Simulation summary

GeF2 (Pnma), (110) surface, ending in Ge over F
functional: r2SCAN+rVV10
surface energy σ: 0.24 J/m2